La2ZrScGe2 [Immm], at 2 GPa | GGA-PBEsol | lowest Γ-point phonon frequency excluding acoustic modes (imaginary reported as negative) 67.66 1/cm
Pd2InTi [P4/mmm] | HISS | lowest Γ-point phonon frequency excluding acoustic modes (imaginary reported as negative) 98.23 1/cm
TaFePtPd [I-4m2], -1% equibiaxial strain in (001) | r²SCAN | lowest Γ-point phonon frequency excluding acoustic modes (imaginary reported as negative) 123.3 1/cm
MoVFeAl [P4mm] | SevenNet-0 (machine-learned potential) | lowest Γ-point phonon frequency excluding acoustic modes (imaginary reported as negative) 86.16 1/cm
Rb2ThSnS4 [P2/m] | GGA-PBEsol | lowest Γ-point phonon frequency excluding acoustic modes (imaginary reported as negative) 44.60 1/cm | mean high-frequency relative permittivity 6.036 | mean long-wavelength refractive index 2.457
Ca5B3O9F [Cm], at a pressure of 2 GPa | r²SCAN | lowest Γ-point phonon frequency excluding acoustic modes (imaginary reported as negative) 26.09 1/cm | mean high-frequency relative permittivity 2.804 | mean long-wavelength refractive index 1.675
Hf2Ti2N3 [Imm2] | GGA-PBEsol | lowest Γ-point phonon frequency excluding acoustic modes (imaginary reported as negative) 131.6 1/cm | EPC constant λ 0.443 | electron mean free path at 300 K 5.295 nm
ordered ZnSe0.5Te0.5 [P3m1], at a pressure of 0.5 GPa | HSE | lowest Γ-point phonon frequency excluding acoustic modes (imaginary reported as negative) 28.60 1/cm
Nb6InBi [Pm-3] | MACE-MPA-0 (machine-learned potential) | lowest Γ-point phonon frequency excluding acoustic modes (imaginary reported as negative) 78.55 1/cm
wolframite nickel tungstate, -1% equibiaxial strain in (001) | r²SCAN (remark: not the ground state) | lowest Γ-point phonon frequency excluding acoustic modes (imaginary reported as negative) 97.33 1/cm
YSO [Cmce] | HSE | lowest Γ-point phonon frequency excluding acoustic modes (imaginary reported as negative) 120.2 1/cm
Ta4NiCo [I422], +1% [001] uniaxial strain | SevenNet-l3i5 (machine-learned potential) | lowest Γ-point phonon frequency excluding acoustic modes (imaginary reported as negative) 74.72 1/cm
ZnCN2 [R-3m] | PET-OMat-S (machine-learned potential) | lowest Γ-point phonon frequency excluding acoustic modes (imaginary reported as negative) 154.4 1/cm
infinite-layer CaCuO2, -2% [100] uniaxial strain | SevenNet-0 (machine-learned potential) | lowest Γ-point phonon frequency excluding acoustic modes (imaginary reported as negative) 96.62 1/cm
BAl3P3As [P3m1] | r²SCAN | lowest Γ-point phonon frequency excluding acoustic modes (imaginary reported as negative) 74.62 1/cm
CaInVF6 [P312] | r²SCAN | lowest Γ-point phonon frequency excluding acoustic modes (imaginary reported as negative) 48.35 1/cm